{"formula": "zinc blende carborundum", "measured": "zone-centre TO phonon 796 cm⁻¹ (3C, bulk value)", "xc": "PET-OMat, harmonic, on a structure that the potential relaxed and DFT didn't", "transverse optical phonon frequency at the Γ point [cm^-1]": 777}
{"formula": "rock salt cadmium monoxide", "measured": "zone-centre TO phonon 32.5 meV", "xc": "HSEsol", "transverse optical phonon frequency at the Γ point [cm^-1]": 267}
{"formula": "zinc blende copper monochloride", "sg": "F4̄3m", "measured": "zone-centre TO phonon 20.2 meV, or 163 cm⁻¹ (zincblende, 4 K)", "xc": "BLYP", "transverse optical phonon frequency at the Γ point [cm^-1]": 101}
{"formula": "rhombohedral dibismuth tritelluride", "xc": "revPBE", "remark": "it relaxed far from the starting structure; the highest polar mode's", "transverse optical phonon frequency at the Γ point [cm^-1]": 134}
{"formula": "wurtzite GaN", "sg": "P63mc", "measured": "zone-centre TO phonon 66.1 meV (wurtzite, A1 (TO parallel))", "xc": "PBE+D3", "remark": "the highest polar mode's", "transverse optical phonon frequency at the Γ point [cm^-1]": 541}